Formula; Space group; System; Theory; Result
Ba3FeO5; Pnma; -; hybrid DFT (HSE06); "maximum absolute local magnetic moment on Fe (atomic-sphere integration) 2.97 μ_B; maximum absolute local magnetic moment on O (atomic-sphere integration) 0.16 μ_B"
Al5Ni; P-3m1; -; MACE-MPA-0 (machine-learned potential); formation energy from the elements -0.15 eV atom⁻¹
BaGaGePt2; I4mm; -; DFT (r2SCAN); "absorptive part of the interband relative permittivity at 0.5 eV 55; absorptive part of the interband relative permittivity at 0.75 eV 30; absorptive part of the interband relative permittivity at 1 eV 18; absorptive part of the interband relative permittivity at 1.25 eV 14; absorptive part of the interband relative permittivity at 1.5 eV 15; absorptive part of the interband relative permittivity at 2 eV 6.0"
thallium nickelate; Pnma; (010)-oriented surface, top layer TlO, then O; DFT (r2SCAN); work function φ 4.49 eV
Cu2O3Pd; Cccm; -; r²SCAN+U; "highest magnetic moment on any atom 0.63 μ_B; saturation magnetization 0.00 T; energy change from FM to the most stable non-FM ordering -33.6 meV per magnetic atom"
Ba3SrPt2O9; P-3m1; -; DFT (r2SCAN); site-resolved magnetic moment (Pt) 0.34 μ_B
Mg8TiSi3S16; Pm; -; MACE-MPA-0+D3(BJ) (machine-learned potential); formation energy from the elements -1.32 eV atom⁻¹
interface of Al0.25Ga0.75P with In0.0625Al0.9375P grown on GaP(001); -; -; HSE06 with spin–orbit coupling; "conduction band offset (second layer relative to the first layer) -0.427 eV; valence band offset (first layer relative to the second layer) 0.351 eV; calculated band gap Eg of the first layer 2.226 eV; calculated band gap Eg of the second layer 2.150 eV"
Br5ThTl; Immm; -; r²SCAN+rVV10; "electron m* (∥ b) 0.77 m_0; electron effective mass me* along the a direction 0.95 m_0; effective electron mass in the c direction 20 m_0"
As2Cu2Sr; I4/mmm; -; DFT (r2SCAN); "CIELAB lightness L* 74; a* coordinate in CIELAB color space -6; yellowness (b*) 6; chroma (C*ab) 9"
Li2SiTe3; Cmc21; -; r²SCAN+rVV10; "dNN(Si–Te) 2.46 angstrom; dNN(Li–Te) 2.73 angstrom"
TiPt2Zn; Fm-3m; -; DFT (r2SCAN); magnetic moment per atom 0.00 μB per atom
Cu3Ga3Se2Te4; C2; Se-on-Te antisite (SeTe), Wyckoff position 4c at (0.08, 0.75, 0.09), growth conditions giving the defect its lowest formation energy; r²SCAN+rVV10 with HSE06 band edges; formation energy in the 0 charge state with the Fermi level at the valence band maximum -0.01 eV
Ce3K3NpS8; R-3m; -; r²SCAN+rVV10; average electron effective mass 7.80 m_0
Al2Pd8Sn; Immm; -; DFT (r2SCAN); "ħω_p 5.11 eV; rms Fermi velocity ⟨v_F²⟩^(1/2) 7.15 ×10⁵ m/s; ρλ 14.0 ×10⁻¹⁶ Ω m²; ħω_p,min 4.80 eV; maximum plasma energy ħω_p 5.49 eV; ρ × λ (best axis) 12.0 ×10⁻¹⁶ Ω m²"
Cl8Li3Pu2; P-1; -; DFT (r2SCAN); "energy above the ground-state hull 58 meV atom⁻¹; atomization energy per atom 3.89 eV atom⁻¹; mass density 4.20 g/cm3; ΔHf (incl. SOC) -2.187 eV atom⁻¹"